## ScTaCo2Sb2 in Pmn21, no. 31, electrons
r2SCAN with spin–orbit coupling results
remark: The undoped crystal's own electrons and holes change the coefficient by 10 μV/K or more up to 10¹⁹ per cm³ at 900 K, and the second set's often at heavier doping and lower temperature too. Those values hang on the gap, and on giving electrons and holes the same relaxation time. HSE06 gives these bands a gap of 1.21 eV
thermopower S with 1e+18 carriers/cm³ at 900 K: -347 μV/K
thermopower S with 1e+19 carriers/cm³ at 900 K: -565 μV/K
thermopower S with 1e+20 carriers/cm³ at 900 K: -386 μV/K
thermopower S with 1e+21 carriers/cm³ at 900 K: -194 μV/K

## KBiGeO4 in P21/m, no. 11
r2SCAN meta-GGA results
calculated band-gap energy: 3.49 eV

## Sc2ZrFeCu2Al3 in Amm2, no. 38
r2SCAN meta-GGA results
plasma frequency: 1.88 eV
rms electron group velocity at E_F: 1.84 ×10⁵ m/s
resistivity–mean free path product (ρλ): 28.3 ×10⁻¹⁶ Ω m²
smallest intraband plasma frequency: 1.74 eV
maximum Drude plasma frequency: 2.07 eV
resistivity scaling figure of merit ρλ for the best axis: 24.3 ×10⁻¹⁶ Ω m²

## Sr5Cr2N6 in C2/c, no. 15
r2SCAN meta-GGA results
maximum spin moment within an atomic sphere: 0.92 μB
total energy of the lowest non-AM ordering minus that of the lowest AM ordering: -73 meV per magnetic atom

## Ga3SeS2 in Cm, no. 8, sheet, 2-layer
rVV10 results
cleavage energy: 0.34 J m⁻²

## LiGaO2 in Pna21, no. 33
r2SCAN meta-GGA results
electron–LO-phonon coupling constant α_e: 1.43
electron polaron binding energy: 120 meV
effective mass of the electron polaron: 0.54 m_e
hole Fröhlich coupling constant: 3.19
polaron binding energy for holes: 277 meV

## Mg2ZrN2 in P-3m1, no. 164
r2SCAN meta-GGA results
temperature coefficient of resistance (TCR) at 300 K: 0.47 % per K
electrical resistivity at 77 K: 1.0 micro-ohm cm
8 nm wire resistivity at 300 K along the best of three axes: 25 micro-ohm cm
300 K current-weighted mean free path of conduction electrons: 15 nm
Drude lifetime τ_D at T = 300 K: 18 fs
electronic heat conductivity λ_e at 300 K by the Wiedemann–Franz–Lorenz law: 44 W m-1 K-1

## CaZn7O8 in P3m1, no. 156
r2SCAN meta-GGA results
EFG tensor eigenvalue V_zz for Ca: 0.92 ×10²¹ V/m²
EFG asymmetry parameter η at the Ca site: 0.00
Ca NQCC (absolute value): 0.910 MHz
maximum calcium nuclear quadrupole resonance (NQR) frequency: 0.195 MHz

## KSrMn2Br8 in P-3
HSE06 hybrid DFT results
calculated band-gap energy: 0.00 eV

## CsMg3ZnAs3 in Pmm2, no. 25
r2SCAN+rVV10 results
electron mass parallel to the a-axis: 0.32 m_e
electron effective mass m_e* along the b direction: 0.34 m_e
effective mass of electrons along the crystallographic c axis: 0.44 m_e

## Rb2KErCl6 in P21/c, no. 14
r2SCAN+rVV10 results
electron effective mass m_e* along the b direction: 2.4 m_e
electron effective mass in a direction tilted 16 degrees from the c axis: 3.1 m_e
electron effective mass at 16° from the normal to the bc plane: 6.5 m_e

## SrRh2B2 in Fddd, no. 70
GGA-PBEsol results
calculated density: 7.07 g/cm3
decomposition energy (negative if stable): -11 meV/atom
density of states at the Fermi level: 0.19 per eV per atom

## ScOCl in Pmmn, no. 59, Ni_{Sc}, in the growth limit that most favours this defect
r2SCAN+rVV10 with HSE06 band edges results
remark: further charges may be stable
energy of formation for net charge +1 with the electron chemical potential at the VBM: 0.87 eV
energy of formation for net charge 0 with the electron chemical potential at the VBM: 2.19 eV
energy of formation for net charge -1 with the electron chemical potential at the VBM: 3.92 eV
energy of formation for net charge -2 with the electron chemical potential at the VBM: 9.12 eV
energy of formation for net charge -3 with the electron chemical potential at the VBM: 14.66 eV

## Ag3TeO4F in P-43m, no. 215
rSCAN results
D(E) averaged from about 0.2 eV below to about 0.2 eV above E_F: 0.258 states/eV per atom

## Mn4Ir2H11 in P1, no. 1
r2SCAN meta-GGA results
ΔH_f: -0.15 eV per atom

## Co5Ir4 in I4/mmm, no. 139
r2SCAN meta-GGA results
real part of the dielectric function at 633 nm: -17
imaginary part of the dielectric function at 633 nm: 32

## Eu(NH3)2Cl2 in C2/m, no. 12
r2SCAN+rVV10 results
EFG tensor eigenvalue V_zz for Eu: -13.1 ×10²¹ V/m²
EFG asymmetry parameter η at the Eu site: 0.55
Eu NQCC (absolute value): 287 MHz
maximum europium nuclear quadrupole resonance (NQR) frequency: 81.7 MHz
EFG tensor eigenvalue V_zz for N: -7.11 ×10²¹ V/m²
EFG asymmetry parameter η at the N site: 0.04

## AgCuPtO4 in C2/m, no. 12
r2SCAN meta-GGA results
atomic volume: 12.0 Å^3/atom

## RhSe in Cmcm, no. 63
r2SCAN+rVV10 results
mean atoms-in-molecules (AIM) charge on Rh: 0.11 e
mean atoms-in-molecules (AIM) charge on Se: -0.11 e

## BaScO3 in Pm-3m, no. 221
r2SCAN meta-GGA results
G-modulus: 50.1 GPa
Young's modulus E: 133 GPa
Poisson's ratio ν: 0.33
calculated density: 5.25 g/cm3
bulk modulus: 127 GPa
elastic anisotropy index Aᵁ: 0.86

## InAlBi2 (102) surface in I-42d, no. 122
GGA-PBEsol results
surface energy: 0.40 J m⁻²

## Y2ZnS4 in Pnma, no. 62
r2SCAN shifted to the HSE06 gap results
energy at which direct absorption first reaches 1 per micrometre: 3.80 eV
calculated absorption edge offset above E_g: 0.42 eV
energy at which direct absorption first reaches 10 per micrometre: 4.19 eV
absorption coefficient at 589 nm from direct transitions: 0.00 per μm
maximum theoretical PV efficiency for a 0.5-micrometer-thick absorber (direct absorption only): 0.6 %

## Fe5Ir4 in I4/mmm, no. 139
r2SCAN meta-GGA results
DOS at the Fermi level (SOC included): 0.75 per eV per atom
cohesion energy calculated with SO coupling: 5.46 eV per atom

## NaNbO2 in P63/mmc, at 300 K
r2SCAN meta-GGA results
lattice heat conductivity: 31 W m-1 K-1
monoisotopic lattice thermal conductivity: 31 W m-1 K-1
phonon thermal conductivity for a grain size of 100 nm: 19 W m-1 K-1
phonon thermal diffusivity: 10 mm²/s
volumetric heat capacity at constant volume: 2.92 MJ/(m³ K)
heat-capacity-weighted anharmonic phonon linewidth as a percentage of frequency: 0.89

## Sr2Mg3Cd in R-3m, no. 166
r2SCAN meta-GGA results
interband imaginary permittivity ε″ at 3 eV: 5.4
interband imaginary permittivity ε″ at 5 eV: 2.4

## Ba3PbFe2O9 in P-3m1
HSE06 hybrid DFT results
calculated band-gap energy: 0.00 eV

## PdAgAuBi in F-43m, no. 216
r2SCAN meta-GGA results
mean atoms-in-molecules (AIM) charge on Pd: -0.28 e
mean atoms-in-molecules (AIM) charge on Ag: 0.15 e
mean atoms-in-molecules (AIM) charge on Au: -0.48 e
mean atoms-in-molecules (AIM) charge on Bi: 0.61 e

## Ta2VIr in Fm-3m
r2SCAN meta-GGA results
interband imaginary permittivity ε″ at 0.5 eV: 46
interband imaginary permittivity ε″ at 0.75 eV: 56
interband imaginary permittivity ε″ at 1 eV: 96
interband imaginary permittivity ε″ at 1.25 eV: 55
interband imaginary permittivity ε″ at 1.5 eV: 50
interband imaginary permittivity ε″ at 2 eV: 36

## Na(110) on WSi2(001) (molybdenum disilicide structure)
r2SCAN+rVV10 results
work of separation (WoS): 1.55 J m⁻²
effective work of adhesion min(W_sep, 2γ_metal): 0.53 J m⁻²
contact angle θ: 0 deg
interfacial distance: 2.08 Å

## HgGeSe in P21/m, no. 11
r2SCAN+rVV10 results
400–700 nm absorption cross section per volume of a sphere in water in the small-particle limit: 10 μm²/μm³
700–1350 nm absorption cross section per volume of a sphere in water in the small-particle limit: 4.1 μm²/μm³

## NiSn in P63/mmc, no. 194
r2SCAN meta-GGA results
ΔH_f: -0.21 eV per atom
measured: NiSn (phase not stated): formation enthalpy = -62.7 kJ/mol (298 K)

## BiInS3 in Pnma, no. 62
r2SCAN+rVV10 and r2SCAN results
electron–LO-phonon coupling constant α_e: 1.13
electron polaron binding energy: 32 meV
effective mass of the electron polaron: 0.48 m_e
hole Fröhlich coupling constant: 1.77
polaron binding energy for holes: 52 meV
hole effective mass including the polaron correction: 1.4 m_e